{"compound": "tetragonal La6MgZn", "space_group": "P4/mmm", "method": "PET-OMAD-S (machine-learned potential)", "cell volume V [Å³]": 240.7, "number of atoms in the cell": 8}
{"compound": "tetragonal CoSnTaW", "space_group": "I4/mmm", "method": "r²SCAN", "cell volume V (16 atoms) [Å³]": 274.9}
{"compound": "Cr2Pd2C", "space_group": "R-3m", "method": "MACE-MPA-0 (machine-learned potential)", "cell volume V (hexagonal axes, 15 atoms) [Å³]": 181.1}
{"compound": "monoclinic CoSn3Y2", "space_group": "Cm", "method": "HSE06", "cell volume V [Å³]": 274.9, "number of atoms in the cell": 12}
{"compound": "trigonal Ru3Sr5", "space_group": "P321", "method": "r²SCAN", "cell volume V [Å³]": 3205, "number of atoms in the cell": 72}
{"compound": "MgGa5O8", "space_group": "F-43m", "method": "HSE06", "cell volume V (Z = 4) [Å³]": 596.1, "volume per atom [Å³]": 10.64}
{"compound": "MgRh5", "space_group": "R32", "method": "PET-OMAD-S (machine-learned potential)", "cell volume V (hexagonal axes, Z = 3) [Å³]": 246.7}
{"compound": "tetragonal As2Co2La", "space_group": "I4/mmm", "method": "HSE06", "remark": "doubtful", "cell volume V (Z = 2) [Å³]": 169.7}
{"compound": "monoclinic LaO11Ta3Zr", "space_group": "C2", "method": "r2SCAN+rVV10", "cell volume V (64 atoms) [Å³]": 849.3, "volume per atom [Å³]": 13.27}
{"compound": "rhombohedral BiCl6CsCu2", "space_group": "R-3", "method": "r2SCAN+D4", "cell volume V (hexagonal axes) [Å³]": 978.1, "number of formula units Z": 3}
{"compound": "monoclinic IrNiSr6", "space_group": "C2/m", "method": "r2SCAN+rVV10", "cell volume V (16 atoms) [Å³]": 652.0}
{"compound": "cubic GeTi3", "space_group": "Pm-3n", "method": "optB88-vdW", "cell volume V [Å³]": 127.4, "number of atoms in the cell": 8}